Calculated properties

compound, symmetry, functional, plasma frequency [eV], rms Fermi velocity [×10⁵ m/s], resistivity times mean free path [×10⁻¹⁶ Ω m²], lowest plasma frequency [eV], highest plasma frequency [eV], resistivity times mean free path along best axis [×10⁻¹⁶ Ω m²]
orthorhombic Mn₂Rh₃Sn, "Cmmm, #65", r²SCAN, 3.78, 6.16, 22.4, 3.24, 4.11, 19.1
monoclinic V₆Mo₃Ru, "P2₁/m, #11", r²SCAN, 5.10, 4.72, 9.63, 4.83, 5.39, 8.75
monoclinic Ti₃Ta₂Nb₂, "C2/m, #12", r²SCAN, 5.22, 3.45, 6.65, 4.50, 6.03, 4.91
monoclinic ScNi₂B₂, "C2/c, #15", r²SCAN, 3.34, 2.96, 14.4, 2.72, 3.74, 12.8
tetragonal ScIr₂B₂, "I4/mmm, #139", r²SCAN, 5.28, 6.35, 11.7, 4.74, 6.23, 8.15
orthorhombic CaLaCu₃, "Cmcm, #63", r²SCAN, 3.92, 4.67, 16.2, 3.42, 4.55, 12.5
monoclinic Sr₂Zn₂Ga₃, "C2/m, #12", r²SCAN, 3.92, 5.39, 19.5, 2.30, 5.12, 13.0
TlCuMnTe2Se, P21/m, r2SCAN+rVV10, 2.64, 4.25, 32.3, 2.02, 3.43, 20.2
tetragonal MgIr₂Ga₂, "P4/mbm, #127", r²SCAN, 4.98, 8.02, 16.5, 4.96, 5.04, 14.1
Sc2CuZn3, Pmm2, r²SCAN, 4.59, 5.17, 13.0, 3.54, 6.11, 7.89
tetragonal Sr₃CaSn₁₂, "P4/mmm, #123", r²SCAN, 4.44, 9.16, 24.7, 4.43, 4.46, 24.7
tetragonal HfTi₂Pt₉, "P4/mmm, #123", r²SCAN, 1.99, 3.98, 60.2, 1.69, 2.13, 58.3
orthorhombic Ca₂NiSi, "Amm2, #38", r²SCAN, 2.71, 4.17, 29.8, 1.47, 4.07, 13.8
monoclinic CaGa₄, "C2/m, #12", r²SCAN, 3.19, 7.21, 38.6, 2.33, 3.60, 32.0
tetragonal NiPt₆Ag, "P4/mmm, #123", r²SCAN, 4.87, 3.90, 8.89, 4.47, 5.05, 8.46
tetragonal Sc₈Mo, "I4/mmm, #139", r²SCAN, 1.66, 1.56, 30.0, 1.49, 1.94, 22.3